At the r2SCAN level, LaMg5Sn2 in Immm shows an E_hull of 77 meV atom⁻¹, an atomization energy per atom of 2.68 eV per atom, a N(EF) of 0.38 per eV per atom, a Sommerfeld constant without mass enhancement of 7.12 mJ/(mol K²), a mass per unit volume of 4.01 g/cm³ and a formation energy with SOC of -0.304 eV per atom.
At the r2SCAN level, Al2Cu7Zn2 in Imm2 shows an E_hull of 78 meV atom⁻¹, an atomization energy per atom of 3.50 eV per atom, a N(EF) of 0.26 per eV per atom, a Sommerfeld constant without mass enhancement of 6.7 mJ/(mol K²) and a mass per unit volume of 7.45 g/cm³.
At the r2SCAN level, Zn3Al in Pmmm shows an E_hull of 37 meV atom⁻¹, an atomization energy per atom of 1.96 eV per atom, a N(EF) of 0.27 per eV per atom, a Sommerfeld constant without mass enhancement of 2.60 mJ/(mol K²) and a mass per unit volume of 6.23 g/cm³.
At the r2SCAN level, FeMn5Rh6 in Immm shows an E_hull of 0.0 meV atom⁻¹, an atomization energy per atom of 4.86 eV per atom, a N(EF) of 0.50 per eV per atom, a Sommerfeld constant without mass enhancement of 14.0 mJ/(mol K²) and a mass per unit volume of 9.43 g/cm³.